DFT results

monoclinic TiInO2 in #12 by HSE → calculated band gap E_g 0.00 eV
cubic W7Ti in #229 by PBEsol+DMFT at 600 K with a fixed double counting, paramagnetic → charge gap of the paramagnetic DMFT solution 0.0 eV, m*/m_band (DMFT) 1.01, coefficient of the T-linear electronic heat capacity per formula unit in DMFT 6.1 mJ/(mol K²), maximum instantaneous local moment along a single axis (DMFT) 1.58 Bohr magnetons, largest screened local moment along one axis from paramagnetic DMFT 0.03 Bohr magnetons
monoclinic HfY15O24 in #5 by r²SCAN → calculated band gap E_g 0.00 eV
rhombohedral Fe2Gd5B6 in #166 by r²SCAN → average volume per atom 15.7 A^3/atom